Task: estimate the DFT-r2SCAN result for monoclinic SrNb<sub>2</sub>O<sub>6</sub>.
Answer: density 5.14 g/cm³, energy above competing phases -32 meV/atom and cohesive energy 6.65 eV/atom
As measured, it has a density of 5.11 g/cm³ (monoclinic, 298 K).

Task: estimate the r²SCAN+rVV10 result for KLaSiS<sub>4</sub> in P2<sub>1</sub>, monoclinic.
Answer: mean Bader basin volume (K) 21.5 Å³, mean Bader basin volume (La) 20.9 Å³, mean Bader basin volume (Si) 5.4 Å³ and mean Bader basin volume (S) 32.5 Å³